DFT-r2SCAN predicts that Sr4Sn2SbP3 (Cm) has a unit-cell volume of 589.5 Å³, a number of formula units Z of 2 and a volume per atom of 29.48 Å³.
DFT-PBEsol gives rhombohedral Ti<sub>2</sub>NbVN<sub>4</sub> (#160) a unit-cell volume (hexagonal axes) of 225.3 Å³, a number of formula units Z of 3 and a volume per atom of 9.388 Å³.
MACE-MPA-0+D3(BJ) (machine-learned potential) gives SrBi2S4 (R3m) a unit-cell volume (hexagonal axes, 21 atoms) of 546.9 Å³.
DFT-PBE gives tetragonal Li<sub>2</sub>NiAl<sub>3</sub> (#123) a unit-cell volume (Z = 1) of 83.58 Å³ and a volume per atom of 13.93 Å³.